Calculated properties

crystal, space group, theory, result
Ag1 Ca1 Te3 Y1, C2/m, r2SCAN+rVV10, nearest neighbours (Ag–Te) 2.79 Å; nearest neighbours (Y–Te) 3.06 Å; nearest neighbours (Ca–Te) 3.19 Å
B4 Re1 Th1, Cmmm, r²SCAN, nearest neighbours (B–B) 1.70 Å; nearest neighbours (Re–B) 2.34 Å; nearest neighbours (Th–B) 2.76 Å
Cu2MgSiTeSe3, Cm, r²SCAN, nearest neighbours (Si–Se) 2.31 Å; nearest neighbours (Cu–Se) 2.42 Å; nearest neighbours (Si–Te) 2.51 Å; nearest neighbours (Mg–Se) 2.59 Å
AgNi2Cl6, P-31m, r2SCAN+U, nearest neighbours (Ni–Cl) 2.39 Å; nearest neighbours (Ag–Cl) 2.64 Å